PtAu₂Zn₈ (#12) by r2SCAN -> unscreened plasma energy of the conduction electrons 6.86 eV, minimum Drude plasma frequency over polarization directions 6.36 eV, energy of the lowest-lying plasmon 12.40 eV, localized surface plasmon resonance quality factor −ε1/ε2 at 633 nm 1.0, solar absorptance αs (opaque) 24 %, visible transmittance T_vis at a film thickness of 10 nm 26 %
PdGe₂ (#58) by r2SCAN -> unscreened plasma energy of the conduction electrons 5.30 eV, minimum Drude plasma frequency over polarization directions 4.52 eV, energy of the lowest-lying plasmon 16.66 eV, solar absorptance αs (opaque) 42 %, visible transmittance T_vis at a film thickness of 10 nm 18 %, spectral width of the hyperbolic regime 0.00 eV